Ba2Sr2As2O (space group I4/mmm) by r²SCAN+rVV10 → formation energy relative to the convex hull 0.0 meV atom⁻¹, atomization energy per atom 4.39 eV/atom, ρ_calc 4.99 g cm⁻³
BiAl2S4 (space group P4/nnc) by the study of doping limits (r²SCAN, against HSE06's band edges) → n-type dopability limit below the conduction-band minimum (CBM) 0.58 eV